Calculated properties

DFT-r2SCAN predicts that AsGa3S2 (P3m1) has a conventional cell volume of 136.0 Å³ and a number of atoms in the cell of 6.
SevenNet-l3i5 (machine-learned potential) predicts that MgSc2SiSe6 (R-3) has a volume of the unit cell (hexagonal axes) of 689.4 Å³ and a number of atoms in the cell of 30.
optB86b-vdW predicts that HSe2Ta (R3m) has a unit cell volume (hexagonal axes, Z = 3) of 203.4 Å³.
r²SCAN+D3(BJ) gives Nb2S8SnV (Pmm2) a cell volume V (12 atoms) of 241.5 Å³.
r²SCAN+SOC gives C2MoN2Nb3 (P3m1) a unit cell volume (8 atoms) of 87.32 Å³.
PET-OMAD-S (machine-learned potential) gives AgAsS (Pnma) a cell volume of 273.6 Å³ and a number of formula units Z of 4.
r²SCAN+rVV10 predicts that Ag2AuSbTe4 (P2/m) has a unit cell volume of 210.5 Å³ and a number of atoms in the cell of 8.
DFT-r2SCAN gives PbYb2 (P63/mmc) a volume of the conventional unit cell (Z = 2) of 174.5 Å³.
MACE-MPA-0 (machine-learned potential) gives magnesium zirconium trioxide (MgZrO3) (Imma) a unit cell volume of 245.9 Å³, a number of formula units Z of 4 and a volume per atom of 12.30 Å³.
r²SCAN+rVV10 gives BaSc2Te4 (Pnma) a volume of the conventional unit cell (Z = 4) of 895.2 Å³.
DFT-PBEsol predicts that B36CGe9Mg3 (R3m) has a unit cell volume (hexagonal axes, Z = 3) of 1485 Å³.
rev-vdW-DF2 gives LuCl3 (C2/m) a volume of the unit cell of 458.2 Å³, a number of formula units Z of 4 and a volume per atom of 28.64 Å³.
HSEsol gives Ba5O9Sr2 (I4/mmm) a cell volume V of 574.1 Å³ and a number of formula units Z of 2.
PET-OMat-S (machine-learned potential) gives LuCrO4 (C2/c) a unit cell volume (Z = 4) of 275.3 Å³.
DFT-HSE06 gives LaPPbSe (R3m) a conventional cell volume (hexagonal axes) of 347.0 Å³ and a number of atoms in the cell of 12.
DFT (LDA) gives CdHg2Sr (Fm-3m) a conventional cell volume (16 atoms) of 367.4 Å³.
PET-OMAD-S (machine-learned potential) predicts that Ba3Zn2 (P-3m1) has a cell volume V (5 atoms) of 191.7 Å³ and a volume per atom of 38.34 Å³.
DFT-r2SCAN predicts that InN5Zr3 (P-1) has a cell volume (36 atoms) of 484.9 Å³.
DFT-r2SCAN predicts that Cl2F2InK (P4/mmm) has a unit cell volume of 142.5 Å³ and a number of atoms in the cell of 6.
DFT-r2SCAN predicts that F8Hg2Pu (C2) has a unit cell volume of 330.9 Å³, a number of atoms in the cell of 22 and a volume per atom of 15.04 Å³.
PET-MAD-S 1.6 (machine-learned potential) predicts that Mg3S2Se4Zn3 (P3m1) has a conventional cell volume (12 atoms) of 280.2 Å³ and a volume per atom of 23.35 Å³.
r²SCAN+rVV10 predicts that Bi2MoO5 (P21/c) has a unit cell volume (64 atoms) of 938.2 Å³.
PET-OMAD-S (machine-learned potential) predicts that RbNa4I5 (C2/m) has a unit cell volume of 716.7 Å³ and a number of formula units Z of 2.
DFT-HSE06 gives Ti4CoGa3 (P4/mmm) a unit cell volume (Z = 1) of 118.2 Å³.